crystal, space group, functional, width of hyperbolic range [eV], mean interband ε2 from 800 to 2500 nm
BaRh4Si4, I4/m, r²SCAN, 0.00, 33